Computed values

With G0W0 from r2SCAN, we obtain for double perovskite La2MgSnO6 a theoretical direct–fundamental quasiparticle gap difference (G₀W₀, electron–hole interaction neglected) of 0.25 eV.